DFT results

At the DFT (r2SCAN) level, Sr2Mg3Cu2 (C2/m, No. 12) shows a conventional cell volume (Z = 2) of 356.3 Å³ and a volume per atom of 25.45 Å³.
According to PET-OMat-S (machine-learned potential), TaCo3 (R-3m) has a conventional cell volume (hexagonal axes) of 432.2 Å³ and a number of atoms in the cell of 36.
At the DFT (PBEsol) level, RbRaF6 (Pm-3, No. 200) shows a conventional cell volume of 138.5 Å³, a number of formula units Z of 1 and a volume per atom of 17.31 Å³.
At the rVV10 level, ordered Al0.25In0.75Se (P1, No. 1) shows a conventional cell volume (8 atoms) of 219.4 Å³.